DFT results

Rb2LiCrS4 (rubidium lithium chromium sulfide) [No. 70]
functional: r²SCAN+rVV10
volume per atom: 26.3 Å3/atom

cubic BaS(100) with an orthorhombic CaSO4(010) overlayer
functional: r²SCAN+rVV10 with HSE06 band edges
valence band offset Ev(CaSO4) − Ev(BaS): -3.36 eV
conduction band offset Ec(CaSO4) − Ec(BaS): 1.79 eV

FrNpBr6 [R-3m]
functional: r²SCAN+U
volume per atom: 40.0 Å3/atom

In4As3Se [I-42m]
functional: r²SCAN+rVV10
volume per atom: 29.5 Å3/atom

Pd3VSe4 (palladium vanadium selenide) [No. 215]
functional: r²SCAN+rVV10
ħω_p: 2.43 eV
√⟨v_F²⟩: 2.33 ×10⁵ m/s
bulk resistivity × electron mean free path: 23.6 ×10⁻¹⁶ Ω m²
transport spin polarization: -4 %

SrTa4O11 (strontium tantalum oxide) [No. 182]
functional: DFT (r2SCAN)
remark: signs depend on the cell's orientation
electro-optical coefficient r41: -0.84 pm/V

1L BiOI on an IrO2(110) electrode
functional: r²SCAN+rVV10
remark: the sheet didn't stay whole
unrelaxed work of adhesion: 0.709 J/m²
out-of-plane spacing between the 2D layer and the electrode: 2.052 Å
work function Φ of the contact: 6.001 eV
E_vac(with sheet) − E_vac(without sheet): -1.216 eV

DyLi2O2PrSe2 [No. 99]
functional: r²SCAN shifted to the HSE06 gap
remark: 4f levels left out
lowest photon energy with direct absorption coefficient α_dir ≥ 1 μm⁻¹: 4.35 eV
computed onset–gap separation (E_onset − E_gap): 0.87 eV
lowest photon energy with direct absorption coefficient α_dir ≥ 10 μm⁻¹: 4.50 eV
589 nm absorption coefficient due to k-conserving transitions: 0.00 per μm
ideal solar cell efficiency η (thickness L = 0.5 μm, direct absorption): 0.3 %

MgO13P3V3 [No. 4]
functional: r²SCAN+U
computed band gap: 0.87 eV

B6O13Zn4 [No. 217], holes
functional: r²SCAN+SOC
900 K Seebeck coefficient when doped to 1e+18 carriers per cubic centimeter: 864 μV K⁻¹
900 K Seebeck coefficient when doped to 1e+19 carriers per cubic centimeter: 665 μV K⁻¹
900 K Seebeck coefficient when doped to 1e+20 carriers per cubic centimeter: 467 μV K⁻¹
900 K Seebeck coefficient when doped to 1e+21 carriers per cubic centimeter: 267 μV K⁻¹

Cl6Cs2IPd [No. 139]
functional: r²SCAN+rVV10
D(EF) with spin-orbit interaction: 0.23 per eV per atom

Sr2Ir3Sn intermetallic [No. 166]
functional: DFT (r2SCAN)
formation energy per atom: -0.38 eV/atom

LiNi6Si6 (lithium nickel silicide) [No. 191]
functional: DFT (r2SCAN)
interband imaginary permittivity ε″ at 3 eV: 13
interband imaginary permittivity ε″ at 5 eV: 13

BiInGa2S6 (bismuth indium gallium sulfide) [No. 15], temperature: 300 K
functional: DFT (r2SCAN)
percentage ratio of third-order to harmonic forces under classical thermal sampling: 19
100 × τ_4ph⁻¹/τ_total⁻¹ for heat-carrying modes: 18
tunnelling contribution as a percentage of thermal conductivity: 23

TiIrZn3 intermetallic [No. 11]
functional: DFT (r2SCAN)
interband imaginary permittivity ε″ at 3 eV: 20
interband imaginary permittivity ε″ at 5 eV: 9.2

Fe2Pd8Pt intermetallic [No. 71]
functional: DFT (r2SCAN)
mean Bader effective charge QB of Fe: 0.85 e
mean Bader effective charge QB of Pd: -0.18 e
mean Bader effective charge QB of Pt: -0.27 e